First-principles data

Crystal	Space group	Theory	Remark	Result
V8PtSi7As8	P-4m2	r2SCAN	the magnetic order is undecided	magnetic moment per formula unit 3.39 μB
TlCo2CrCl8	R-3	r2SCAN+U+rVV10	-	net moment per formula unit 3.0 μB
RuPdAs6	Pn-3	r2SCAN	-	magnetic moment per formula unit 0.00 μB
Ta6Zn7	R-3m	r2SCAN	-	total magnetic moment 0.00 μB/formula unit
TaCo	Pm-3m	LDA	not the ground state	magnetic moment per formula unit 0.00 μB
Cs2CoO3	Cm	r2SCAN+U	-	total magnetic moment 0.00 μB per formula unit
ReTe2	P-3m1	rev-vdW-DF2	another spin order may be lower	net moment 1.03 μB/formula unit
Zr4SiC2	Cmcm	r2SCAN+rVV10	-	net moment 0.00 μB/formula unit
Cs2Cr2O5	I213	r2SCAN+U	-	total spin moment 0.00 μB per formula unit
NpH2	Fm-3m	rVV10	not the ground state	magnetic moment per formula unit 3.92 μB
KZnPO4	P63	r2SCAN	-	magnetic moment per formula unit 0.00 μB
NaSrSb	Pnma	PBE	-	total magnetic moment 0.00 μB/formula unit
Y3O	R-3c	r2SCAN	-	magnetic moment 0.00 μB/formula unit
CuAlF6	R-3	HSE06	-	total spin moment 2.0 μB/formula unit
VS	Fm-3m	LDA	not the ground state	magnetic moment 1.37 μB/formula unit
TlZr2BI2	P-3m1	r2SCAN	-	total magnetic moment per formula unit 0.00 μB
zinc-blende InAs	F-43m	r2SCAN+rVV10	-	magnetic moment per formula unit 0.00 μB
Cs2RuBr6	Fm-3m	PBEsol	other calculations of this phase find no net moment	total magnetic moment 2.00 μB per formula unit
Sc6Pb5	Ibam	r2SCAN	-	net magnetic moment 0.00 μB/formula unit
HfMn2O3	P-62c	PBEsol	another spin order may be lower	net moment 7.19 μB/formula unit
CaVMnP2	I-4m2	PBEsol	-	magnetic moment 1.85 μB/formula unit
Cd3V2O8	P21/c	r2SCAN	-	net moment 0.00 μB/formula unit
Fe3OCl6	P-1	r2SCAN+U+rVV10	-	magnetic moment 0.00 μB per formula unit
HgZnSi2As4	I-4	r2SCAN+rVV10	-	magnetic moment 0.00 μB/formula unit